Calculated properties

r2SCAN+U+rVV10 shifted to the HSE06 gap predicts that TiMnCl$_{6}$ [P-31m] has a refractive index at 589 nm (across c) of 2.07 and a refractive index at 589 nm (along c) of 2.24. r2SCAN+U shifted to the HSE06 gap predicts that Mg2VF6 [P42/mnm] has a refractive index at 589 nm (across c) of 1.44 and a refractive index at 589 nm (along c) of 1.45.